r²SCAN shifted to the HSE06 gap predicts that NbGdBa2O6 (Fm-3m, no. 225) has an absorption threshold for vertical transitions at α = 10 μm⁻¹ of 5.29 eV, a direct-transition absorption coefficient α(589 nm) of 0.00 per μm and an ideal solar cell efficiency for a 0.5 μm thick absorber with direct absorption only of 0.0 %.